Computed values

[DFT-r2SCAN] monoclinic Li2Ti6O13 (C2/m, no. 12): isochoric heat capacity (50 K) = 36 J/(mol K), isochoric heat capacity (100 K) = 132 J/(mol K), isochoric heat capacity (200 K) = 294 J/(mol K), isochoric heat capacity (298 K) = 384 J/(mol K), isochoric heat capacity (600 K) = 479 J/(mol K), isochoric heat capacity (1000 K) = 506 J/(mol K)
[DFT-r2SCAN] Ba2SrF6 (Immm): isochoric heat capacity (50 K) = 49.5 J/(mol K), isochoric heat capacity (100 K) = 126.0 J/(mol K), isochoric heat capacity (200 K) = 189.0 J/(mol K), isochoric heat capacity (298 K) = 207.0 J/(mol K), isochoric heat capacity (600 K) = 219.6 J/(mol K), isochoric heat capacity (1000 K) = 223.2 J/(mol K)
[DFT-r2SCAN] monoclinic BaAl2P2 (P21/c, no. 14): isochoric heat capacity (50 K) = 28.0 J/(mol K), isochoric heat capacity (100 K) = 61.0 J/(mol K), isochoric heat capacity (200 K) = 97.5 J/(mol K), isochoric heat capacity (298 K) = 110.5 J/(mol K), isochoric heat capacity (600 K) = 121.0 J/(mol K), isochoric heat capacity (1000 K) = 123.5 J/(mol K)
[DFT-r2SCAN] monoclinic NaLa2RuO6 (P21/c, no. 14): isochoric heat capacity (50 K) = 37 J/(mol K), isochoric heat capacity (100 K) = 91 J/(mol K), isochoric heat capacity (200 K) = 166 J/(mol K), isochoric heat capacity (298 K) = 202 J/(mol K), isochoric heat capacity (600 K) = 235 J/(mol K), isochoric heat capacity (1000 K) = 244 J/(mol K)
[r2SCAN+rVV10] orthorhombic BaErCuSe3 (Cmcm, no. 63): isochoric heat capacity (50 K) = 64.2 J/(mol K), isochoric heat capacity (100 K) = 114.6 J/(mol K), isochoric heat capacity (200 K) = 139.2 J/(mol K), isochoric heat capacity (298 K) = 144.6 J/(mol K), isochoric heat capacity (600 K) = 148.2 J/(mol K), isochoric heat capacity (1000 K) = 149.4 J/(mol K)
[DFT-r2SCAN] tetragonal Cs2RbF3 (I4/mmm, no. 139): isochoric heat capacity (50 K) = 75.6 J/(mol K), isochoric heat capacity (100 K) = 118.2 J/(mol K), isochoric heat capacity (200 K) = 140.4 J/(mol K), isochoric heat capacity (298 K) = 145.2 J/(mol K), isochoric heat capacity (600 K) = 148.8 J/(mol K), isochoric heat capacity (1000 K) = 149.4 J/(mol K)
[DFT-r2SCAN] orthorhombic NaSCN (Pnma, no. 62): isochoric heat capacity (50 K) = 24.8 J/(mol K), isochoric heat capacity (100 K) = 48.8 J/(mol K), isochoric heat capacity (200 K) = 68.0 J/(mol K), isochoric heat capacity (298 K) = 77.2 J/(mol K), isochoric heat capacity (600 K) = 88.0 J/(mol K), isochoric heat capacity (1000 K) = 93.6 J/(mol K)
[r2SCAN+U] trigonal LaCrTeO6 (P-31c, no. 163): isochoric heat capacity (50 K) = 26.1 J/(mol K), isochoric heat capacity (100 K) = 63.9 J/(mol K), isochoric heat capacity (200 K) = 127.8 J/(mol K), isochoric heat capacity (298 K) = 165.6 J/(mol K), isochoric heat capacity (600 K) = 206.1 J/(mol K), isochoric heat capacity (1000 K) = 217.8 J/(mol K)